Simulation summary

r2SCAN gives Ba2AgMg in Amm2 a lowest optical phonon at the zone centre (negative if imaginary) of 47.94 cm⁻¹. r2SCAN predicts that tetragonal SrCu3Ga in I4mm has a lowest optical phonon at the zone centre (negative if imaginary) of 38.26 cm⁻¹.